Simulation summary

According to r2SCAN+rVV10, SrThBr6 (space group Pmma) has a frequency of the lowest-lying optical mode of 31 cm^-1 and a maximum phonon frequency ω_max of 188 cm^-1. At the r2SCAN+rVV10 level, Ba₃InSe₄Cl (space group I4/mcm) shows a frequency of the lowest-lying optical mode of 19 cm^-1 and a maximum phonon frequency ω_max of 263 cm^-1. At the r2SCAN+rVV10 level, Sr2(S2O7)(SO4) (space group P1) shows a frequency of the lowest-lying optical mode of 58 cm^-1, a highest phonon frequency at Γ with the non-analytical term correction of 1330 cm^-1, a total width Δω of the hyperbolic spectral ranges of 432 cm^-1 and a lowest IR-active phonon frequency of 86 cm^-1. According to r2SCAN+rVV10, Bi₂GeSe₄ (space group R3̄m) has a frequency of the lowest-lying optical mode of 12 cm^-1 and a highest phonon frequency at Γ with the non-analytical term correction of 187 cm^-1. According to r²SCAN, ScVC₂ (space group P6̄m2) has a frequency of the lowest-lying optical mode of 276 cm^-1, an ω_max(Γ) without LO-TO splitting of 771 cm^-1 and an RMS phonon frequency of 451 cm^-1. According to r2SCAN+rVV10, TaO₂(ClO₂) (space group P2₁) has a frequency of the lowest-lying optical mode of 50 cm^-1, a highest phonon frequency at Γ with the non-analytical term correction of 947 cm^-1, a total width Δω of the hyperbolic spectral ranges of 614 cm^-1 and a lowest IR-active phonon frequency of 81 cm^-1. At the r2SCAN+rVV10 level, Al(SCN)S (space group Pmn21) shows a frequency of the lowest-lying optical mode of 39 cm^-1, a highest phonon frequency at Γ with the non-analytical term correction of 2171 cm^-1, a total width Δω of the hyperbolic spectral ranges of 251 cm^-1 and a lowest IR-active phonon frequency of 52 cm^-1. According to r2SCAN+rVV10, AgScS2 (space group R-3m) has a frequency of the lowest-lying optical mode of 50 cm^-1, a highest phonon frequency at Γ with the non-analytical term correction of 363 cm^-1 and a vibrational frequency of silver moving in phase with its own copies of 55 cm^-1. According to r2SCAN+rVV10, InTeBr (space group P2₁/c) has a frequency of the lowest-lying optical mode of 29 cm^-1 and a highest phonon frequency at Γ with the non-analytical term correction of 224 cm^-1. According to r2SCAN+rVV10, cubic Ca₃PCl₃ has a frequency of the lowest-lying optical mode of 74 cm^-1 and a width of the range with a negative dielectric constant within the 30–330 cm⁻¹ window of 83 cm^-1. According to r2SCAN+rVV10, Y2O2(C4O4) (space group C2/m) has a frequency of the lowest-lying optical mode of 96 cm^-1, a highest phonon frequency at Γ with the non-analytical term correction of 1859 cm^-1, a total width Δω of the hyperbolic spectral ranges of 495 cm^-1 and a lowest IR-active phonon frequency of 98 cm^-1. At the r2SCAN+rVV10 level, IrNbO₂Cl₄ (space group C2/m) shows a frequency of the lowest-lying optical mode of -132 cm^-1 and a highest phonon frequency at Γ with the non-analytical term correction of 935 cm^-1. According to r²SCAN, aragonite-type lanthanum orthoborate has a frequency of the lowest-lying optical mode of 102 cm^-1, a lowest IR-active phonon frequency of 112 cm^-1 and a width of the range with a negative dielectric constant within the 30–330 cm⁻¹ window of 88 cm^-1. At the r2SCAN+rVV10 level, LiCa₂LuSe₄ (space group Cmmm) shows a frequency of the lowest-lying optical mode of 75 cm^-1, a highest phonon frequency at Γ with the non-analytical term correction of 292 cm^-1 and a vibrational frequency of lithium moving in phase with its own copies of 155 cm^-1. At the r²SCAN level, LaBe₂N₂ (space group I4/mcm) shows a frequency of the lowest-lying optical mode of 101 cm^-1, an ω_max(Γ) without LO-TO splitting of 1133 cm^-1 and an RMS phonon frequency of 581 cm^-1. According to r2SCAN+D4, HgWO4 (space group C2/c) has a frequency of the lowest-lying optical mode of 61 cm^-1, a highest phonon frequency at Γ with the non-analytical term correction of 957 cm^-1, a total width Δω of the hyperbolic spectral ranges of 466 cm^-1 and a lowest IR-active phonon frequency of 61 cm^-1. According to r²SCAN, Li₅Ir₂GaSi₂ (space group R3̄m) has a frequency of the lowest-lying optical mode of 41 cm^-1, an ω_max(Γ) without LO-TO splitting of 524 cm^-1 and an RMS phonon frequency of 307 cm^-1. According to r2SCAN+D4, Ti(SCN)₂Cl₂ (space group P2/c) has a frequency of the lowest-lying optical mode of -18 cm^-1 and a highest phonon frequency at Γ with the non-analytical term correction of 2150 cm^-1. According to r2SCAN+rVV10, KGe₂SbTe₄ (space group R3̄m) has a frequency of the lowest-lying optical mode of 42 cm^-1 and a highest phonon frequency at Γ with the non-analytical term correction of 177 cm^-1. According to r2SCAN+rVV10, Na₂TlAlTe₄ (space group I4̄2m) has a frequency of the lowest-lying optical mode of 43 cm^-1 and a highest phonon frequency at Γ with the non-analytical term correction of 319 cm^-1. According to r2SCAN+D4, HgTi(BO₃)₂ (space group R3̄) has a frequency of the lowest-lying optical mode of 114 cm^-1, a highest phonon frequency at Γ with the non-analytical term correction of 1372 cm^-1, a total width Δω of the hyperbolic spectral ranges of 401 cm^-1 and a lowest IR-active phonon frequency of 114 cm^-1. At the r2SCAN+rVV10 level, CsAg₃TiS₄ (space group P4̄3m) shows a frequency of the lowest-lying optical mode of 39 cm^-1, a highest phonon frequency at Γ with the non-analytical term correction of 451 cm^-1 and a vibrational frequency of silver moving in phase with its own copies of 78 cm^-1. According to r2SCAN+rVV10, ScTeCl (space group Cmcm) has a frequency of the lowest-lying optical mode of 65 cm^-1 and a highest phonon frequency at Γ with the non-analytical term correction of 314 cm^-1. According to r2SCAN+rVV10, thallic chloride (space group C2/m) has a frequency of the lowest-lying optical mode of 38 cm^-1, a highest phonon frequency at Γ with the non-analytical term correction of 258 cm^-1, a total width Δω of the hyperbolic spectral ranges of 75 cm^-1 and a lowest IR-active phonon frequency of 80 cm^-1.